First-principles data

## TiRbCl₄ (space group Cmcm, no. 63)
r2SCAN+U results
conventional cell volume (Z = 4): 692.4 Å³

## Si₂GeSn (space group P3m1, no. 156)
PET-OMAD-S (machine-learned potential) results
cell volume: 95.97 Å³
number of formula units Z: 1
volume per atom: 23.99 Å³